Computed values

According to r2SCAN meta-GGA, interstitial Zn (Znᵢ) in ZrHf₂N₂ [R3̄m] has a Zn binding energy (one added atom) of -2.88 eV, an insertion voltage V_ins (one Zn atom added) of -1.44 V, an excess volume of the cell with one added Zn atom over the pristine cell of 16.0 Å³ and a change in total cell magnetisation on addition of one zinc atom of 0.00 Bohr magnetons.